First-principles data

In3NP2 (space group Cm) by HSE06 -> calculated gap between the highest occupied and lowest unoccupied levels 0.049 eV
Li₆Sn₄S₅ (lithium tin sulfide) (space group C2/m) by r²SCAN+rVV10 -> shear modulus 20 GPa, Young's modulus of elasticity 51 GPa
Ca₂PbI₆ (calcium lead iodide) (space group R3̄m) by r²SCAN+rVV10 -> nearest-neighbour Ca–I distance 3.14 Å, nearest-neighbour Pb–I distance 3.23 Å
Tl₂Cu₂PuTe₄ (thallium copper plutonium telluride) (space group C2/m) by HSE06 -> calculated bandgap energy 0.00 eV
2H-NbSe₂, biaxially strained by +4.5% in the (0001) plane, cell otherwise fixed by GFN1-xTB (tight binding) -> frequency of the lowest Γ-point optical mode (negative values denote imaginary frequencies) -45.54 1/cm
Sc4Se5S (space group C2/m), at 600 K by r2SCAN -> κ_ph ∥ a 1.6 W m-1 K-1, lattice contribution to the b-axis thermal conductivity 2.7 W m-1 K-1, κ_ph ∥ c 1.1 W m-1 K-1
Tb₆N₅ (terbium nitride) (space group R3̄m), spin-unpolarized by r2SCAN -> enthalpy of formation -1.75 eV per atom
Ba₂(BO₃)Br (space group P3̄m1), native bromine interstitial by r²SCAN with HSE06 band edges (remark: further charges may be stable) -> number of unpaired electrons per defect of charge 0 1, number of unpaired electrons per defect of charge -1 0.00